{"compound": "orthorhombic molybdenum manganese boride MoMnB₃", "space_group": "No. 63", "method": "r²SCAN", "4d orbital population per Mo atom (occupied states)": 5.1, "molybdenum 4d band centre (filled states only, Fermi level at zero) [eV]": -4.60, "3d orbital population per Mn atom (occupied states)": 5.8, "manganese 3d band centre (filled states only, Fermi level at zero) [eV]": -2.82, "2p orbital population per B atom (occupied states)": 2.5, "boron 2p band centre (filled states only, Fermi level at zero) [eV]": -6.24}
{"compound": "trigonal strontium mercury protactinium bromide SrHgPaBr₆", "space_group": "No. 163", "method": "r2SCAN+rVV10", "5d orbital population per Hg atom (occupied states)": 10, "centre of gravity of the occupied Hg 5d states with respect to the top of the valence band [eV]": -4.81, "6d orbital population per Pa atom (occupied states)": 2.2, "5f orbital population per Pa atom (occupied states)": 1.8, "centre of gravity of the occupied Pa 5f states with respect to the top of the valence band [eV]": -1.28, "4p orbital population per Br atom (occupied states)": 5.4}
{"compound": "tetragonal intermetallic Hf₃ZrPt₂", "space_group": "No. 99", "method": "r²SCAN", "5d orbital population per Hf atom (occupied states)": 3.0, "hafnium 5d band centre (filled states only, Fermi level at zero) [eV]": -2.16, "4d orbital population per Zr atom (occupied states)": 3.1, "zirconium 4d band centre (filled states only, Fermi level at zero) [eV]": -1.95, "5d orbital population per Pt atom (occupied states)": 8.9, "platinum 5d band centre (filled states only, Fermi level at zero) [eV]": -4.11}
{"compound": "monoclinic intermetallic Ba₈CaAu₄", "space_group": "No. 12", "method": "r²SCAN", "5p orbital population per Ba atom (occupied states)": 6.0, "barium 5p band centre (filled states only, Fermi level at zero) [eV]": -14.58, "5d orbital population per Au atom (occupied states)": 9.8, "gold 5d band centre (filled states only, Fermi level at zero) [eV]": -4.90}
{"compound": "monoclinic barium magnesium fluoride BaMgF₆", "space_group": "No. 12", "method": "r²SCAN", "5p orbital population per Ba atom (occupied states)": 6.0, "centre of gravity of the occupied Ba 5p states with respect to the top of the valence band [eV]": -8.06, "2p orbital population per F atom (occupied states)": 5.6, "centre of gravity of the occupied F 2p states with respect to the top of the valence band [eV]": -1.44}
{"compound": "Ti4Nb2In3N3", "space_group": "C2/c", "method": "r²SCAN", "3d orbital population per Ti atom (occupied states)": 2.7, "titanium 3d band centre (filled states only, Fermi level at zero) [eV]": -2.59, "4d orbital population per Nb atom (occupied states)": 4.0, "niobium 4d band centre (filled states only, Fermi level at zero) [eV]": -2.97, "5s orbital population per In atom (occupied states)": 1.1, "indium 5s band centre (filled states only, Fermi level at zero) [eV]": -6.11}
{"compound": "tetragonal nickel aluminum germanide Ni₁₂Al₃Ge", "space_group": "No. 123", "method": "r²SCAN", "3d orbital population per Ni atom (occupied states)": 8.9, "nickel 3d band centre (filled states only, Fermi level at zero) [eV]": -2.07, "3p orbital population per Al atom (occupied states)": 2.4, "aluminum 3p band centre (filled states only, Fermi level at zero) [eV]": -4.36, "4s orbital population per Ge atom (occupied states)": 1.5, "germanium 4s band centre (filled states only, Fermi level at zero) [eV]": -9.71}
{"compound": "monoclinic cesium praseodymium dysprosium sulfide Cs₃Pr₂DyS₆", "space_group": "No. 12", "method": "r2SCAN+rVV10", "5p orbital population per Cs atom (occupied states)": 6.0, "centre of gravity of the occupied Cs 5p states with respect to the top of the valence band [eV]": -7.82, "5d orbital population per Pr atom (occupied states)": 1.8, "5d orbital population per Dy atom (occupied states)": 1.7, "3p orbital population per S atom (occupied states)": 4.9, "centre of gravity of the occupied S 3p states with respect to the top of the valence band [eV]": -1.21}